Calculated properties

formula, space group, theory, "E_inv (G0W0, negative for inverted bands) [eV]", energy margin of the topological classification (G0W0) [eV]
TlBiSe2, P63/mmc, G0W0@HSE06 with spin-orbit coupling, 0.28, 0.28
CaZnSbH, P4/nmm, G0W0@HSE06 with spin-orbit coupling, 0.77, 0.77
AgSbSe, P-1, G0W0@HSE06 with spin-orbit coupling, 0.10, 0.10